## ZrMo2S8 [C2/m]
rev-vdW-DF2 results
ΔEf: -0.65 eV per atom

## RbLiBaCl4 [P21/m]
r2SCAN+rVV10 results
ΔEf: -2.53 eV per atom